DFT results

Crystal	Space group	Functional	Result
FrFeF3	C2/c	r²SCAN+U	unit cell volume 386.4 Å³; number of formula units Z 4
TiNbO4	P-4m2, #115	PET-OMat-S (machine-learned potential)	unit cell volume (6 atoms) 63.34 Å³
MgWSe4	P2/c	PBEsol	unit cell volume 276.9 Å³; number of formula units Z 2
SrAsBr	P4/nmm	r²SCAN+rVV10	unit cell volume (6 atoms) 158.7 Å³
TaNb3B4	Pm-3m, #221	MS-PBEl	unit cell volume 97.04 Å³; number of formula units Z 1
Tl2CdPbS4	I-42m, #121	PBEsol	unit cell volume 400.3 Å³; number of atoms in the cell 16
Fr2K2OCl2	I4/mmm, #139	HSE06	unit cell volume 492.7 Å³; number of formula units Z 2
ordered GaSb0.5As1.5	P3m1, #156	r²SCAN+rVV10	unit cell volume (78 atoms) 1844 Å³
LiSnSb	R3m, #160	r2SCAN	unit cell volume (hexagonal axes) 241.2 Å³; number of formula units Z 3; volume per atom 26.80 Å³
KScTi2O6	P4/mmm, #123	PBEsol	unit cell volume (Z = 1) 111.8 Å³
Rh3P3I5Cl	P31m, #157	rVV10	unit cell volume 308.2 Å³; number of atoms in the cell 12
La2RhPtP2	P-6m2, #187	r²SCAN+D3(BJ)	unit cell volume (Z = 1) 123.5 Å³; volume per atom 20.59 Å³
CaB2HfO6	R-3c, #167	PBEsol	unit cell volume (hexagonal axes, Z = 6) 675.7 Å³
AlCu	R-3m, #166	EAM (force field)	unit cell volume (hexagonal axes) 77.89 Å³; number of atoms in the cell 6
ordered AlSe0.25S0.75	P63/mmc, #194	r²SCAN+rVV10	unit cell volume 725.8 Å³; number of atoms in the cell 32
RhAl	R-3m	SevenNet-0 (machine-learned potential)	unit cell volume (hexagonal axes, Z = 3) 81.35 Å³; volume per atom 13.56 Å³